According to r²SCAN, SnTaS2 (P63/mmc) has a visible light transmittance of a film 200 nm thick of 0.0 %.

According to r²SCAN, beta-lead dioxide (P42/mnm) has a visible light transmittance of a film 200 nm thick of 6 %.

At the r²SCAN level, Y2NiO2 (I4/mmm) shows a visible light transmittance of a film 200 nm thick of 0.0 %.